When orthorhombic CuCoMnO$_{4}$ (space group C222$_{1}$, orthorhombic) is calculated with r²SCAN, the Curie–Weiss temperature is -281 K.
When tetragonal LiCoGaF6 (space group No. 102) is calculated with r²SCAN+U, the Curie–Weiss temperature is -1.3 K.
When trigonal CaMn$_{2}$Sb$_{2}$ (space group P$\bar{3}$m1, trigonal) is calculated with r²SCAN, the Curie–Weiss temperature is -1320 K.
We ran r²SCAN+U+rVV10 on trigonal Rb$_{3}$KMn$_{2}$Cl$_{8}$ (space group P$\bar{3}$m1, trigonal) and found that its Curie–Weiss temperature is -3.1 K.
When orthorhombic PbCo(SeO$_{3}$)$_{2}$ (space group Pna2$_{1}$, orthorhombic) is calculated with r²SCAN+U, the Curie–Weiss temperature is -19 K.
When Li2VO(SO4)2 (space group I4cm) is calculated with r²SCAN+U, the Curie–Weiss temperature is -2.1 K.
We ran r²SCAN on Ti6Bi2N (space group P-3m1) and found that its Curie–Weiss temperature is -4.5 K.
We ran r²SCAN on monoclinic Rb$_{3}$NaIr$_{2}$O$_{8}$ (space group C2/m, monoclinic) and found that its Curie–Weiss temperature is -20 K.
We ran r²SCAN on RhOsO4 (space group Cmmm) (remark: The state that began with all its spins parallel has lost its moments, and lies 7.7 meV per spin above this order in r2SCAN, which is far less than parallel spins do in the model. So its spins don't follow the model, and none of these values can be relied on) and found that its Curie–Weiss temperature is -55 K.
We ran r²SCAN+U on orthorhombic ZnMn$_{3}$F$_{8}$ (space group C222, orthorhombic) and found that its Curie–Weiss temperature is -18 K. As measured, Mn0.75Zn0.25F2 (alloy, rutile, P42/mnm) has a Curie-Weiss temperature of -76.5 K (Curie-Weiss fit 76-295 K, magnetic susceptibility).